Calculated properties

[DFT (r2SCAN)] MnNi6Be3Si2 (P4/nmm): net magnetic moment μ = 0.0 Bohr magnetons per atom
[DFT (r2SCAN)] NbCrCo2 (P4/mmm): net magnetic moment μ = 1.3 Bohr magnetons per atom
[PBEsol+SOC] Fe2As2N3Br3 (P1): net magnetic moment μ = 0.0 Bohr magnetons per atom
[r²SCAN+rVV10] K3CePu3Se8 (R-3m): net magnetic moment μ = 1.0 Bohr magnetons per atom
[DFT (r2SCAN)] Ba2IrAu (P2_1/m): net magnetic moment μ = 0.0 Bohr magnetons per atom
[MS1] Ni9ZnGa2 (P4/mmm): net magnetic moment μ = 0.3 Bohr magnetons per atom
[r²SCAN+U+rVV10] CuFeBr4 (C2221): net magnetic moment μ = 0.0 Bohr magnetons per atom
[r²SCAN+rVV10] Cs3Bi5O9 (P31m): net magnetic moment μ = 0.0 Bohr magnetons per atom
[r²SCAN+rVV10] In2MnZnF6 (Fm-3m), -2% (110) biaxial strain: net magnetic moment μ = 0.5 Bohr magnetons per atom
[rev-vdW-DF2] BaCoSO (P21/m): net magnetic moment μ = 0.0 Bohr magnetons per atom
[DFT (r2SCAN)] YCr2Si2 (I4/mmm), -2% (001) biaxial strain: net magnetic moment μ = 0.0 Bohr magnetons per atom
[DFT (LDA)] MnPd2Zn (Fm-3m): net magnetic moment μ = 1.0 Bohr magnetons per atom
[r²SCAN+rVV10] ZnAl2SnO5 (P21): net magnetic moment μ = 0.0 Bohr magnetons per atom
[DFT (PBEsol)] Cr2As (P4/nmm), (001) surface, 12.4 Å thin film: net magnetic moment μ = 0.4 Bohr magnetons per atom
[DFT (r2SCAN)] FrNp2F8 (C2/m): net magnetic moment μ = 0.6 Bohr magnetons per atom
[DFT (r2SCAN)] K2NpSnO6 (Fm-3m): net magnetic moment μ = 0.0 Bohr magnetons per atom
[DFT (r2SCAN)] V5Cr4Rh (P4/mmm): net magnetic moment μ = 0.1 Bohr magnetons per atom
[DFT (r2SCAN)] SrNiH4 (Cmcm): net magnetic moment μ = 0.0 Bohr magnetons per atom
[DFT (r2SCAN)] Y4HfN4 (I4/m): net magnetic moment μ = 0.0 Bohr magnetons per atom
[HSEsol] cubic BAs (F-43m): net magnetic moment μ = 0.0 Bohr magnetons per atom
[DFT (r2SCAN)] YNiZn4 (P6_3/mmc): net magnetic moment μ = 0.0 Bohr magnetons per atom
[DFT (r2SCAN)] HgReF6 (R-3): net magnetic moment μ = 0.1 Bohr magnetons per atom
[DFT (r2SCAN)] Rb2AmTe3O12 (R-3m): net magnetic moment μ = 0.0 Bohr magnetons per atom
[DFT (r2SCAN)] YHf4N5 (I4/m): net magnetic moment μ = 0.0 Bohr magnetons per atom